1. Fe2Pt (space group I41/amd): r2SCAN magnetic moment 6.37 μB/formula unit
2. LaCuZn2 (space group Cmcm): PBE total spin moment 0.00 μB/formula unit
3. Li3CaTeI3 (space group Pm): r2SCAN net moment per formula unit 0.00 μB
4. Cr5B6 (space group Cmmm): r2SCAN total spin moment 0.00 μB/formula unit
5. CaLu2O4 (space group Pnma): r2SCAN net magnetic moment 0.00 μB/formula unit
6. NaMn4HO4 (space group I-4): r2SCAN magnetic moment per formula unit 0.00 μB
7. Mg2HgSe3 (space group Imm2): r²SCAN+rVV10 total spin moment 0.00 μB/formula unit
8. CsLiAl4Sb2Te4 (space group I-4m2): optB86b-vdW total spin moment per formula unit 0.00 μB
9. BiAsTeSe2 (space group R3m): HSEsol magnetic moment 0.00 μB per formula unit
10. LiMgB (space group P63/mmc): r2SCAN magnetic moment per formula unit 0.00 μB
11. wolframite nickel tungstate: PBEsol (remark: not the ground state) magnetic moment 2.00 μB/formula unit
12. Ca3PuTe4 (space group P4/mmm): r²SCAN+rVV10 magnetic moment per formula unit 0.00 μB
13. ScTa2N2 (space group R-3m): r2SCAN total magnetic moment 0.00 μB/formula unit
14. Y3C (space group Immm): rev-vdW-DF2 total magnetic moment 0.00 μB/formula unit
15. CrFe2Ge2Sb (space group Amm2): r2SCAN net magnetisation 6.47 μB per formula unit
16. Li2BaSi2N4 (space group P2/m): HSE06 total magnetic moment per formula unit 0.00 μB
17. CrPd9Au2 (space group I4/mmm): PBEsol (remark: doubtful; another spin order may be lower) magnetic moment per formula unit 2.90 μB
18. beta-NaFeO2-type magnesium silicon nitride: HSE06 total magnetic moment 0.00 μB per formula unit
19. NiRhSb2 (space group Pnnm): r2SCAN net magnetic moment 0.00 μB/formula unit
20. terbium nitride (space group Fm-3m): PBEsol (remark: other calculations of this phase find no net moment) net magnetic moment 6.07 μB per formula unit
21. CrGe4 (space group I4/mmm): r2SCAN (remark: the magnetic order is undecided) total spin moment 2.66 μB/formula unit
22. Ni2Cu3Al6 (space group Immm): r2SCAN total spin moment 0.00 μB per formula unit
23. LaScPd2SnTe (space group P-4m2): PBEsol magnetic moment per formula unit 0.00 μB
24. NaLa3RuO6 (space group R-3c): PBEsol total spin moment 0.00 μB/formula unit
25. MgZnGeSeBrCl3 (space group P3m1): r2SCAN magnetic moment 0.00 μB/formula unit
26. Li2FeO2F (space group P-3m1): r2SCAN (remark: another spin order may be lower) total spin moment per formula unit 4.99 μB
27. La4NiSb5 (space group Cmcm): r²SCAN+rVV10 total spin moment 0.00 μB per formula unit
28. CeHI2 (space group P63/mmc): rVV10 (remark: another spin order may be lower) net moment per formula unit 1.0 μB
29. Tl2GaTa3O10 (space group P1): r2SCAN magnetic moment 0.00 μB per formula unit
30. LiHf3NiPt2AlSn2 (space group Imm2): PBEsol magnetic moment 0.00 μB/formula unit
31. CoCuAl (space group Fmmm): PBE (remark: another spin order may be lower) total magnetic moment 1.19 μB per formula unit
32. Ag2MgSnTe4 (space group I-42m): r2SCAN magnetic moment 0.00 μB per formula unit